Computed values

Task: estimate the r2SCAN+rVV10 result for tetragonal CuAlSe2(110) on a cubic CdTe(110) substrate.
Answer: work of separation 0.320 J/m², shortest distance across 2.70 Å and interface dipole 0.602 eV